Calculations on GeSc₂STe₃ (space group No. 160) with r2SCAN+rVV10 yield a lowest optical phonon at the zone centre (negative if imaginary) of 35.45 cm⁻¹.
With HISS, we obtain for CoB (cobalt monoboride) (space group No. 62) (strained +4.5% in shear between [001] and [010]) a lowest optical phonon at the zone centre (negative if imaginary) of 184.6 cm⁻¹.
With AM05, we obtain for RbBaSb (space group No. 194) a lowest optical phonon at the zone centre (negative if imaginary) of 54.39 cm⁻¹.
Calculations on MgCdHg₂Se₄ (space group No. 121) (+0.8% strain applied along the [100] axis) with r²SCAN yield a lowest optical phonon at the zone centre (negative if imaginary) of 21.74 cm⁻¹.
With HISS, we obtain for CoGe (cobalt monogermanide) (space group No. 191) a lowest optical phonon at the zone centre (negative if imaginary) of 47.55 cm⁻¹.
With HISS+SOC, we obtain for NaCu2VSe4 (space group P-42m) (on the lattice of AgCu2VSe4) a lowest optical phonon at the zone centre (negative if imaginary) of 22.38 cm⁻¹.
With GGA-PBEsol, we obtain for Li₂AgBiI₆ (space group No. 146) a lowest optical phonon at the zone centre (negative if imaginary) of 17.81 cm⁻¹, a mean electronic relative permittivity of 5.857, a long-wavelength refractive index (mean over directions) of 2.420 and a birefringence (extraordinary less ordinary index) of -0.169.
Calculations on hexagonal hafnium diboride (-1% strain applied along the [11̄00] axis) with HSE yield a lowest optical phonon at the zone centre (negative if imaginary) of 453.8 cm⁻¹.
With HSE, we obtain for LaTaAs (space group No. 129) a lowest optical phonon at the zone centre (negative if imaginary) of 93.29 cm⁻¹.
Calculations on low-pressure magnesium boronitride with rVV10 yield a lowest optical phonon at the zone centre (negative if imaginary) of 52.07 cm⁻¹.
Calculations on Ga₂Sb (space group No. 194) (+2.4% strain applied along the [0001] axis) with GGA-PBEsol yield a lowest optical phonon at the zone centre (negative if imaginary) of -35.96 cm⁻¹.
Calculations on RbAlC₂O₆ (space group No. 148) with SevenNet-0 (machine-learned potential) yield a lowest optical phonon at the zone centre (negative if imaginary) of 71.59 cm⁻¹.
Calculations on Cs₂Se (dicesium selenide) (space group No. 225) with GGA-PBEsol yield a lowest optical phonon at the zone centre (negative if imaginary) of 57.72 cm⁻¹.
With SevenNet-l3i5 (machine-learned potential), we obtain for WTiSi₃C₅ (space group No. 156) (-2.4% strain applied along the [112̄0] axis) a lowest optical phonon at the zone centre (negative if imaginary) of 51.98 cm⁻¹.
Calculations on PtTe2 (space group P-3m1) (+1.5% shear strain between [1-100] and [11-20]) with HSE yield a lowest optical phonon at the zone centre (negative if imaginary) of 114.0 cm⁻¹.
Calculations on In₂SnGeSe₄ (space group No. 10) with MACE-MPA-0 (machine-learned potential) yield a lowest optical phonon at the zone centre (negative if imaginary) of 30.19 cm⁻¹.
Calculations on TlHF2 (space group R-3m) (+1% uniaxial strain along [0001]) with GGA-PBEsol yield a lowest optical phonon at the zone centre (negative if imaginary) of 75.16 cm⁻¹, a mean electronic relative permittivity of 2.468, a long-wavelength refractive index (mean over directions) of 1.571 and a birefringence (extraordinary less ordinary index) of -0.032.
With GGA-PBEsol, we obtain for Y2Sc3In2N7 (space group R3m) (-1.5% biaxial strain in the (0001) plane) a lowest optical phonon at the zone centre (negative if imaginary) of 63.95 cm⁻¹.
With r²SCAN, we obtain for AlB2As3 (space group I-4m2) a lowest optical phonon at the zone centre (negative if imaginary) of 111.6 cm⁻¹, a mean lattice thermal conductivity at 300 K of 95.77 W/(m K), a lattice thermal conductivity across the c axis at 300 K of 110.6 W/(m K) and a mean lattice thermal conductivity at 300 K with a single isotope of each element of 97.87 W/(m K).
With GGA-PBEsol, we obtain for Ti2SiN (space group P63/mmc) a lowest optical phonon at the zone centre (negative if imaginary) of 124.5 cm⁻¹, a resistivity from phonons at 300 K (in the basal plane) of 8.785 μΩ cm, a resistivity from phonons at 300 K (along c) of 41.05 μΩ cm, an electron-phonon coupling constant λ of 0.273 and an electrons' mean free path at 300 K of 11.35 nm.
With PET-OMat-S (machine-learned potential), we obtain for Co2N (space group Pnnm) a lowest optical phonon at the zone centre (negative if imaginary) of 114.5 cm⁻¹.
With PET-OMAD-S (machine-learned potential), we obtain for La2AgAl7 (space group P4mm) a lowest optical phonon at the zone centre (negative if imaginary) of 58.45 cm⁻¹.
With MACE-MPA-0 (machine-learned potential), we obtain for HfWNbC₃ (space group No. 156) a lowest optical phonon at the zone centre (negative if imaginary) of 61.83 cm⁻¹.
Calculations on SiO₂ (silicon(IV) oxide) (space group No. 1) with GGA-PBEsol yield a lowest optical phonon at the zone centre (negative if imaginary) of 48.39 cm⁻¹.
With r²SCAN, we obtain for FrCsAt₂ (space group No. 123) a lowest optical phonon at the zone centre (negative if imaginary) of 29.36 cm⁻¹, a mean electronic relative permittivity of 3.448, a long-wavelength refractive index (mean over directions) of 1.857 and a birefringence (extraordinary less ordinary index) of 0.000.
Calculations on ScGaO₃ (space group No. 155) with PET-MAD-S 1.6 (machine-learned potential) yield a lowest optical phonon at the zone centre (negative if imaginary) of 181.3 cm⁻¹, a mean lattice thermal conductivity at 300 K of 7.958 W/(m K), a lattice thermal conductivity across the c axis at 300 K of 8.037 W/(m K), a lattice thermal conductivity along the c axis at 300 K of 7.800 W/(m K) and a mean lattice thermal conductivity at 300 K with a single isotope of each element of 7.984 W/(m K).
With HSE, we obtain for Pd₃Cu₂Ge (space group No. 65) (-1% strain applied along the [010] axis) a lowest optical phonon at the zone centre (negative if imaginary) of 89.21 cm⁻¹.
Calculations on CaAl2Sb2 (space group R-3m) with PET-OMAD-S (machine-learned potential) yield a lowest optical phonon at the zone centre (negative if imaginary) of 69.22 cm⁻¹.
With PET-OMat-S (machine-learned potential), we obtain for WRu₂Zn (space group No. 225) (under 10 GPa pressure) a lowest optical phonon at the zone centre (negative if imaginary) of 144.6 cm⁻¹.
With HSE06+D3, we obtain for TeSe₂ (space group No. 5) (+1.6% strain applied along the [010] axis) a lowest optical phonon at the zone centre (negative if imaginary) of 93.60 cm⁻¹.
With r2SCAN+D3(BJ)-ATM, we obtain for CsSbCl₆ (caesium hexachloroantimonate) (space group No. 148) a lowest optical phonon at the zone centre (negative if imaginary) of 46.74 cm⁻¹, a mean electronic relative permittivity of 2.989, a long-wavelength refractive index (mean over directions) of 1.729 and a birefringence (extraordinary less ordinary index) of 0.023.
With HSE, we obtain for ZnIn2Se4 (space group P-42m) a lowest optical phonon at the zone centre (negative if imaginary) of 57.66 cm⁻¹.